| formula | space group | system | experiment | method | remark | result |
|---|---|---|---|---|---|---|
| rhombohedral AlZnSbTe | R3m | C_Sb defect, in the growth that favours it most | - | r2SCAN+rVV10 with HSE06 band edges | - | formation energy for E_F in the middle of the band gap 1.53 eV |
| CsRb2KBr4 | P2/m | - | - | r2SCAN+rVV10 | - | conduction-band effective mass 0.39 mₑ |
| orthorhombic AlSc3 | Immm | - | - | r2SCAN | - | enthalpy of formation -0.25 eV/atom |
| orthorhombic Ce2NaKS4 | Imma | - | - | r2SCAN+rVV10 | - | density-of-states mass of conduction electrons 0.69 mₑ; effective density of states in the conduction band at 300 K 1.5e+19 cm⁻³; splitting between the lowest CB and the next like-spin CB 0.00 eV; absolute energy difference between the majority- and minority-spin conduction band edges 0.19 eV; valence band DOS mass 16 mₑ; hole effective density of states (Nv) at 300 K 1.6e+21 cm⁻³ |
| Bi2Sb4Se3Te6 | P3m1 | neutral Bi vacancy (next to 3 Se and 3 Te), 45-atom cell, from the pure elements | - | PET-OMat-S+D3(BJ) (machine-learned potential) | - | energy of formation 1.85 eV |
| monoclinic Sc4PNS2 | P2/m | - | - | r2SCAN | - | reflectivity (450 nm) 27 %; reflectivity (550 nm) 22 %; reflectivity (633 nm) 20 %; reflectivity (650 nm) 21 % |
| cubic ZnNaRb2F6 | Fm-3m | - | - | r2SCAN | - | reflectivity (450 nm) 23 %; reflectivity (550 nm) 8 %; reflectivity (633 nm) 4 %; reflectivity (650 nm) 4 % |
| orthorhombic Pd4HfScSi2 | Amm2 | - | - | HSE06 | - | mean atomic volume 15.8 Å³ per atom |
| tetragonal NiK2Cl5 | I4mm | - | - | r2SCAN | - | enthalpy of formation -1.52 eV/atom |
| tetragonal Rb3CsS2 | P-4m2 | - | - | r2SCAN+rVV10 | - | enthalpy of formation -1.23 eV/atom |
| orthorhombic Nd3NTe3 (100) surface | Pnma | - | - | r2SCAN | - | surface energy 0.22 J/m² |
| Ni3B | Pnma | - | formation enthalpy = -88.9 kJ/mol (orthorhombic, 298 K) | PBE | - | enthalpy of formation -0.26 eV/atom |
| tetragonal AgMgLaCa | P4mm | - | - | r2SCAN | - | principal EFG component V_zz at the Ca site 0.16 ×10²¹ V/m²; EFG asymmetry (Ca) 0.00; modulus of the calcium nuclear quadrupole coupling e²Qq/h 0.162 MHz; highest-frequency Ca NQR line 0.035 MHz; principal EFG component V_zz at the La site -0.14 ×10²¹ V/m²; EFG asymmetry (La) 0.00 |
| orthorhombic Ag3OF2 | Pnma | - | - | r2SCAN | - | principal EFG component V_zz at the O site 4.14 ×10²¹ V/m²; EFG asymmetry (O) 0.78; modulus of the oxygen nuclear quadrupole coupling e²Qq/h 2.56 MHz; highest-frequency O NQR line 0.702 MHz |
| tetragonal RhRb2Br2F4 | I4/mmm | - | - | r2SCAN shifted to the HSE06 gap | - | computed absorption onset energy minus bandgap 1.86 eV; optical absorption edge at 10 μm⁻¹ (direct transitions only) 3.87 eV; absorption coefficient at 589 nm from direct transitions 0.50 per μm; ideal solar cell efficiency for a 0.5 μm thick absorber with direct absorption only 6.0 % |
| monoclinic AlGaIn2O6 | Cm | -0.5% biaxial strain in the (010) plane | - | r2SCAN | - | maximum first-shell bond length around oxygen 2.180 Å; lattice strain perpendicular to the (010) planes 0.322 % |
| monoclinic PdZnLa2O6 | P2_1/c | at 600 K | - | r2SCAN | - | median phonon MFP for thermal transport 16 nm; median group velocity of heat-carrying phonons 2.7 km s⁻¹; median phonon lifetime (heat-carrying modes) 5.0 ps |
| orthorhombic Cs2TeS2 | Cmc2_1 | - | - | HSE06 | - | computed band gap E_g 2.13 eV |
| rhombohedral ZnCu2Sr | R3m | - | - | r2SCAN | - | partial DOS of Sr 4d states at E_F per eV and Sr atom 0.56; partial DOS of Cu 3d states at E_F per eV and Cu atom 0.083; partial DOS of Zn 3d states at E_F per eV and Zn atom 0.008 |
| film of a-Ta0.8Sc0.2O1.67N0.42 on Si | - | - | - | r2SCAN with hybrid band edges | a learned potential made the glass; this method failed its lab check | ΔE_c (barrier for electrons) 0.423 eV; ΔE_v (barrier for holes) 2.696 eV |
| rhombohedral Al2InSc2N5 | R-3m | at 4 GPa | - | PBEsol | - | lowest optical-branch frequency at the BZ center (negative for an imaginary mode) 103.1 cm⁻¹; mean phonon thermal conductivity κ_ph at a temperature of 300 K 14.19 W m-1 K-1; basal-plane (⊥ c) lattice thermal conductivity at T = 300 K 16.74 W m-1 K-1; phonon thermal conductivity along the c-axis at 300 K 9.077 W m-1 K-1; average lattice thermal conductivity of the isotopically pure crystal at 300 K 14.20 W m-1 K-1 |
| monoclinic TlAsF4 | C2 | - | - | r2SCAN shifted to the HSE06 gap | - | optical absorption edge at 1 μm⁻¹ (direct transitions only) 5.80 eV; computed absorption onset energy minus bandgap 0.10 eV; optical absorption edge at 10 μm⁻¹ (direct transitions only) 6.23 eV; absorption coefficient at 589 nm from direct transitions 0.00 per μm; ideal solar cell efficiency for a 0.5 μm thick absorber with direct absorption only 0.0 % |
| tetragonal Ba6Sb3O2 | I4/mmm | - | - | r2SCAN+rVV10 | - | computed band-gap energy (incl. SOC) 0.00 eV |
| orthorhombic Ir3Ni | Pmmm | - | - | r2SCAN | - | partial DOS of Ni 3d states at E_F per eV and Ni atom 0.97; partial DOS of Ir 5d states at E_F per eV and Ir atom 0.80 |
| tetragonal Al2RhMn | P4/mmm | - | - | r2SCAN | - | energy gain of the FM state over the most stable alternative spin configuration 25 meV per magnetic atom |
| tetragonal Pu3LaK4O12 | I4/mmm | - | - | r2SCAN | - | d_NN(Pu–O) 1.96 Å; d_NN(La–O) 2.34 Å; d_NN(K–O) 3.06 Å |
| FrI2F | P4/mmm | - | - | r2SCAN shifted to the HSE06 gap + spin-orbit coupling | - | refractive index perpendicular to the c axis at 589 nm 1.73; index of refraction along c at a wavelength of 589 nm 2.84 |
| monoclinic ScY2Te4 | C2/m | - | - | r2SCAN+rVV10 | - | normalized first moment of the occupied Te 5p projected density of states about E_F -3.36 eV |
| orthorhombic In6Fe6Sc | Immm | - | - | r2SCAN | - | Sc 3d orbital occupancy per atom 2.0; normalized first moment of the occupied Sc 3d projected density of states about E_F -1.60 eV; Fe 3d orbital occupancy per atom 6.7; normalized first moment of the occupied Fe 3d projected density of states about E_F -2.50 eV; In 5s orbital occupancy per atom 1.2; normalized first moment of the occupied In 5s projected density of states about E_F -5.85 eV |
| CdTeBr6 | C2/m | - | - | r2SCAN+rVV10 | - | energy above hull (E_hull) 67 meV atom⁻¹; crystal binding energy relative to isolated atoms 2.17 eV/atom; theoretical density 4.79 g/cm³; ΔH_f (incl. SOC) -0.570 eV/atom |
| tetragonal SnPt6Nb | P4/mmm | - | - | r2SCAN | - | computed band gap E_g 0.00 eV |
| rhombohedral UCuBi2S6 | R3 | - | - | r2SCAN+rVV10 | - | volume magnetization μ_0M 0.047 T |